Q: What does r²SCAN+U give for ZrWO4 (I41/amd)?
A: The nearest neighbours (W–O) is 2.16 Å and the nearest neighbours (Zr–O) is 2.19 Å.